At the r²SCAN level, YGe2 (space group Cm, No. 8) shows a K0 of 73 GPa.